Computed values

SbP3O9 in Cc, holes | HSE06 + spin-orbit coupling (remark: The holes are so heavy that they may hop rather than move in bands, which the calculation assumes) | Seebeck coefficient at room temperature and a carrier concentration of 1e+18 cm⁻³: 740 uV/K | Seebeck coefficient at room temperature and a carrier concentration of 1e+19 cm⁻³: 541 uV/K | Seebeck coefficient at room temperature and a carrier concentration of 1e+20 cm⁻³: 343 uV/K | Seebeck coefficient at room temperature and a carrier concentration of 1e+21 cm⁻³: 143 uV/K
Mn5O15Sr6 in No. 155 | r2SCAN+U | magnetic moment per atom: 0.00 μ_B/atom
Al2Ge2O8Sr in No. 147, hole carriers | HSE06 + spin-orbit coupling (remark: The holes are so heavy that they may hop rather than move in bands, which the calculation assumes) | Seebeck coefficient at 900 K and a carrier concentration of 1e+18 cm⁻³: 866 uV/K | Seebeck coefficient at 900 K and a carrier concentration of 1e+19 cm⁻³: 668 uV/K | Seebeck coefficient at 900 K and a carrier concentration of 1e+20 cm⁻³: 470 uV/K | Seebeck coefficient at 900 K and a carrier concentration of 1e+21 cm⁻³: 274 uV/K
AgCaO6Se2 in No. 15 | DFT (r2SCAN) | Se-site V_zz: -34.5 ×10²¹ V/m² | asymmetry parameter η of the Se EFG tensor: 0.09
K2PoS2Ti in No. 63 | r2SCAN+rVV10 | energy above the ground-state hull: 0.0 meV atom⁻¹ | cohesive energy of the solid: 3.95 eV per atom | density: 3.84 g cm⁻³ | E_form (SOC): -1.364 eV per atom
Cu8Mg3Sc in No. 156 | DFT (r2SCAN) | hyperbolic bandwidth: 0.00 eV | absorptive part ε_2 of the interband dielectric function averaged from 800 to 2500 nm: 49
Ba4In2Te2S5 in P4/mbm, at 600 K | r2SCAN+rVV10 | lattice thermal conductivity κ_L: 0.75 W m⁻¹ K⁻¹ | isotopically pure lattice thermal conductivity: 0.75 W m⁻¹ K⁻¹ | lattice thermal conductivity of a polycrystal with 100 nm grains: 0.64 W m⁻¹ K⁻¹ | thermal diffusivity of the lattice: 0.54 mm²/s | isochoric heat capacity per unit volume: 1.38 MJ/(m³ K) | heat-capacity-weighted anharmonic phonon linewidth as a percentage of frequency: 5.3
cadmium(II) telluride, gallium-gallium pair (Ga_Cd–Ga_Cd) | hybrid DFT (HSE06) (remark: shallow levels aren't counted) | most positive stable net charge: 2 e | most negative stable charge state: 0 e
Pt8Ag in I4/mmm | optPBE-vdW | volume: 16.2 Å^3/atom
lithium tetrabromogallate in No. 14 | r2SCAN and r2SCAN+rVV10 | ε_s: 6.0
GaMg2N4Sb in No. 31, substitutional iron on the magnesium site | hybrid DFT (HSE06) | charge-state transition level (0/1+) referenced to the VBM: 1.92 eV | charge-state transition level (0/1+) under the CBM: 0.72 eV
B2CaO6Te in No. 9 | DFT (r2SCAN) | E_form: -2.29 eV per atom